Simulation summary

[vdW-DF-cx] TiMg2SiN4 in Pmc2_1 (remark: doubtful: it includes the strain energy of another functional's geometry): formation energy per atom = -1.47 eV atom⁻¹
[r2SCAN meta-GGA] MgRu2Sn2 in P4/mbm: bulk elastic modulus = 146 GPa
[DFT-LDA] BiK2F6 in P-3m1 (remark: doubtful: the average over energy may be far from the value at the Fermi level itself, and can even change the other way): electronic DOS in a window of about ±0.4 eV centered on the Fermi energy = 0.274 states/eV per atom
[r2SCAN meta-GGA] Ga3RhScY2Si2 in Amm2: reflectance at a wavelength of 450 nm = 53 %, reflectance at a wavelength of 550 nm = 47 %, reflectance at a wavelength of 633 nm = 51 %, reflectance at a wavelength of 650 nm = 52 %